Simulation summary

Ta₄Ge₂C (Pbam) / r²SCAN / hull distance 55 meV atom⁻¹ / cohesive energy Ec 7.19 eV per atom / electronic density of states at the Fermi level N(EF) 0.37 per eV per atom / Sommerfeld parameter γ from the bare DOS at EF 6.02 mJ/(mol K²) / mass per unit volume 13.36 g/cm^3 / formation energy with SOC -0.463 eV per atom
CrPtS₂ (R3̄m) / PBEsol+DMFT / Sommerfeld coefficient 20.164 mJ/(mol K²)
Mg6NiMnO8 (P4/mmm) / r2SCAN+U / heat capacity at 50 K and constant volume 13 J/(mol K) / heat capacity at 100 K and constant volume 83 J/(mol K) / heat capacity at 200 K and constant volume 230 J/(mol K) / heat capacity at 298 K and constant volume 306 J/(mol K) / heat capacity at 600 K and constant volume 371 J/(mol K) / heat capacity at 1000 K and constant volume 389 J/(mol K)
PdNb3S6 (R-3) / r²SCAN / hull distance 90 meV atom⁻¹ / cohesive energy Ec 5.16 eV per atom / electronic density of states at the Fermi level N(EF) 0.73 per eV per atom / Sommerfeld parameter γ from the bare DOS at EF 17.2 mJ/(mol K²) / mass per unit volume 5.18 g/cm^3
Fe₂Al₃ (P3̄m1) / PBEsol+DMFT (remark: not the ground state) / Sommerfeld coefficient 47.030 mJ/(mol K²)
NbRuSi₂ (P4/nmm) / PBEsol+DMFT / Sommerfeld coefficient 6.868 mJ/(mol K²)
La₃MgBi₅ (P6₃/mcm) / r2SCAN+rVV10 / heat capacity at 50 K and constant volume 138.6 J/(mol K) / heat capacity at 100 K and constant volume 193.5 J/(mol K) / heat capacity at 200 K and constant volume 216.0 J/(mol K) / heat capacity at 298 K and constant volume 220.5 J/(mol K) / heat capacity at 600 K and constant volume 223.2 J/(mol K) / heat capacity at 1000 K and constant volume 224.1 J/(mol K)
MgPd₉Bi₂ (P4/mmm) / r²SCAN / hull distance 0.0 meV atom⁻¹ / cohesive energy Ec 3.93 eV per atom / electronic density of states at the Fermi level N(EF) 0.23 per eV per atom / Sommerfeld parameter γ from the bare DOS at EF 6.4 mJ/(mol K²) / mass per unit volume 11.73 g/cm^3 / formation energy with SOC -0.295 eV per atom